DFT results

Q: What does GGA-PBEsol give for Pt3In3Ga2 in Pmm2?
A: The unit-cell volume is 155.1 Å³ and the number of atoms in the cell is 8.

Q: What does r²SCAN give for ScIn2Ga3O9 in P63cm?
A: The unit-cell volume (30 atoms) is 338.1 Å³.

Task: estimate the revTPSS result for Tl3TaSe4 in I-43m.
Answer: unit-cell volume (16 atoms) 492.2 Å³

Q: What does r²SCAN+rVV10 give for Li3SnSb3Te7 in R3?
A: The unit-cell volume (hexagonal axes, 42 atoms) is 1208 Å³.

Q: What does r²SCAN+rVV10 give for Pt8Cu3Ag5 in R-3m?
A: The unit-cell volume (hexagonal axes) is 715.7 Å³ and the number of formula units Z is 3.

Q: What does GGA-PBEsol give for PtPdNi2 in R3m?
A: The unit-cell volume (hexagonal axes, Z = 3) is 154.7 Å³.

Q: What does PET-OMAD-S (machine-learned potential) give for InAl2P3 in Imm2?
A: The unit-cell volume is 263.3 Å³ and the number of formula units Z is 2.

Q: What does DFT-LDA give for wurtzite ZnO in P63mc?
A: The unit-cell volume (Z = 2) is 46.07 Å³ and the volume per atom is 11.52 Å³.